{"compound": "TlVTeO5", "space_group": "Cc", "method": "r2SCAN+rVV10", "volume of the conventional unit cell [Å³]": 489.0, "number of atoms in the cell": 32}
{"compound": "NiZrSi₃", "space_group": "P2/m", "method": "DFT (r2SCAN)", "volume of the conventional unit cell [Å³]": 149.5, "number of atoms in the cell": 10, "volume per atom [Å³]": 14.95}